Simulation summary

crystal  space group  system  functional  remark  result
monoclinic hafnium oxide  No. 14  scandium-scandium pair (Sc_{Hf}–Sc_{Hf})  HSE06  the host may rearrange around Sc_Hf–Sc_Hf(+1)  spin magnetic moment in the +1 charge state 1 Bohr magnetons
wurtzite BeO  P63mc  B on Be's site next to B on Be's site  HSE06  the host may rearrange around B_Be–B_Be(-4); B_Be–B_Be(-4) may not be converged  spin magnetic moment in the -4 charge state 0 Bohr magnetons
gallium arsenide  -  copper-lithium pair (Cu_{Ga}–Li_{i})  HSE06  -  spin magnetic moment in the 0 charge state 1 Bohr magnetons; spin magnetic moment in the -1 charge state 0 Bohr magnetons
4H-SiC  P63mc  N on C's site next to Si on C's site  HSE06  -  spin magnetic moment in the +1 charge state 0 Bohr magnetons; spin magnetic moment in the -1 charge state 0 Bohr magnetons
gallium phosphide  -  tellurium-zinc pair (Te_{P}–Zn_{Ga})  HSE06  -  spin magnetic moment in the 0 charge state 0 Bohr magnetons
rhombohedral lanthanum aluminate  No. 167  hafnium-vacancy pair (Hf_{Al}–V_{La})  HSE06  the host may rearrange around Hf_Al–v_La(0); another spin is within 0.1 eV  spin magnetic moment in the 0 charge state 0 Bohr magnetons
2H-molybdenum disulfide  No. 194  niobium-oxygen pair (Nb_{Mo}–O_{S})  HSE06  -  spin magnetic moment in the -1 charge state 0 Bohr magnetons
hexagonal La2O3  P-3m1  Sr on La's site next to Sr on La's site  HSE06  the host may rearrange around Sr_La–Sr_La(+1); a lower state of Sr_La–Sr_La(+1) may be missing  spin magnetic moment in the +1 charge state 1 Bohr magnetons
rutile GeO2  P42/mnm  As on Ge's site next to interstitial H  HSE06  -  spin magnetic moment in the +2 charge state 0 Bohr magnetons; spin magnetic moment in the 0 charge state 0 Bohr magnetons
α-alumina  -  calcium-calcium pair (Ca_{Al}–Ca_{Al})  HSE06  the host may rearrange around Ca_Al–Ca_Al(+2)  spin magnetic moment in the +2 charge state 2 Bohr magnetons